According to optB86b-vdW, Hf2Se (P63/mmc) has a unit cell volume of 123.9 Å³ and a number of atoms in the cell of 6.